1. orthorhombic GaBSbAs in Pmm2: DFT-LDA reflectance at 589 nm 42.49 %, refractive index at 589 nm 4.495, extinction coefficient at 589 nm 1.033, refractive index at 193 nm 1.029, extinction coefficient at 193 nm 2.621
2. trigonal BaCo2F6 in P-31m: DFT (r2SCAN) reflectance at 589 nm 3.442 %, refractive index at 589 nm 1.447, extinction coefficient at 589 nm 0.081, refractive index at 193 nm 1.683, extinction coefficient at 193 nm 0.125